formula, space group, functional, result
AsKPdS4, "I4/mcm, No. 140", r2SCAN+rVV10, mean atomic volume 26.8 Å3/atom
TiN(001) bonded to Sc2O3(110), -, r2SCAN+rVV10 with HSE06 band edges, electron barrier height 1.39 eV
CdLu2S4 thiospinel, -, r²SCAN, average electron effective mass 0.27 m_e
calcium gallium iodide CaGa2I8, "C2/m, No. 12", r2SCAN shifted to the HSE06 gap + SOC, "real part of the refractive index for E ∥ b at 589 nm 2.05; refractive index at 589 nm at 6° to the c axis 2.10; refractive index (589 nm, nearly ⊥ bc plane) 2.12"